Calculated properties

rorisite (CaClF) (space group P4/nmm) was studied in r2SCAN+rVV10, where its density equals 3.11 g/cm^3, its E$_{hull}$ (compound itself excluded from the hull) equals -44 meV per atom and its cohesive energy equals 5.07 eV atom⁻¹. Within PBE+D3(BJ), a nanosheet of 14H-cadmium(II) iodide (space group P3m1, #156) (3 ML) is found to have a cleaving energy of 0.2 J/m2. Within WC, B2 ruthenium aluminide is found to have an electronic DOS in a window of about ±0.4 eV centered on the Fermi energy of 0.740 states/eV per atom. Within r²SCAN, CaLi$_3$MnN$_3$ (space group R$\bar{3}$, #148) is found to have a density of 3.04 g/cm^3, an E$_{hull}$ (compound itself excluded from the hull) of -28 meV per atom and a cohesive energy of 3.86 eV atom⁻¹.